We ran r²SCAN on BaSi6ON8 [Imm2] (remark: signs depend on the cell's orientation) and found that its r23 (electronic contribution) is 0.26 pm/V, its r42 (electronic contribution) is 0.26 pm/V and its r33 (electronic contribution) is -0.36 pm/V. When ScGe2TaO8 [I-4m2] is calculated with r²SCAN (remark: signs depend on the cell's orientation), the r51 (electronic contribution) is -0.33 pm/V and the r13 (electronic contribution) is -0.37 pm/V. We ran r²SCAN on rhombohedral ZnAlPS [R3m] (remark: signs depend on the cell's orientation) and found that its r33 (electronic contribution) is -1.37 pm/V, its r22 (electronic contribution) is 1.07 pm/V, its r51 (electronic contribution) is 0.90 pm/V and its r13 (electronic contribution) is 0.91 pm/V. We ran r²SCAN on monoclinic AgGaSeS [Cc] (remark: signs depend on the cell's orientation) and found that its r51 (electronic contribution) is 2.31 pm/V, its r42 (electronic contribution) is -2.12 pm/V, its r13 (electronic contribution) is 2.21 pm/V, its r23 (electronic contribution) is -2.04 pm/V, its r53 (electronic contribution) is 0.68 pm/V and its r31 (electronic contribution) is 0.64 pm/V. We ran r²SCAN on Mg3CrN4 [Pmn21] (remark: signs depend on the cell's orientation) and found that its r23 (electronic contribution) is -1.05 pm/V, its r33 (electronic contribution) is 1.70 pm/V, its r42 (electronic contribution) is -1.00 pm/V, its r13 (electronic contribution) is -0.34 pm/V and its r51 (electronic contribution) is -0.35 pm/V. When orthorhombic Rb2Al2Si3O10 [Fdd2] is calculated with r²SCAN (remark: signs depend on the cell's orientation), the r33 (electronic contribution) is 0.09 pm/V, the r13 (electronic contribution) is -0.06 pm/V, the r23 (electronic contribution) is 0.01 pm/V, the r51 (electronic contribution) is -0.06 pm/V and the r42 (electronic contribution) is 0.01 pm/V. When orthorhombic Nd4O4Se3 [Amm2] is calculated with r²SCAN (remark: signs depend on the cell's orientation), the r51 (electronic contribution) is 2.96 pm/V, the r13 (electronic contribution) is 1.27 pm/V, the r33 (electronic contribution) is 0.38 pm/V, the r42 (electronic contribution) is 0.01 pm/V and the r23 (electronic contribution) is 0.01 pm/V. We ran r²SCAN on tetragonal Ag2MgSnS4 [I-4] (remark: signs depend on the cell's orientation) and found that its r63 (electronic contribution) is -1.39 pm/V, its r41 (electronic contribution) is -1.43 pm/V, its r51 (electronic contribution) is 0.21 pm/V and its r13 (electronic contribution) is 0.20 pm/V.